{"formula": "Cm5Tc2O12", "sg": "C2/m", "xc": "r2SCAN shifted to the HSE06 gap", "computed onset energy in excess of the band gap E_g [eV]": 0.05, "direct absorption edge (α = 10 μm⁻¹) [eV]": 1.23, "optical absorption coefficient for vertical transitions at a wavelength of 589 nm [per μm]": 4.3, "ideal solar cell efficiency η (thickness L = 0.5 μm, direct absorption) [%]": 30.4}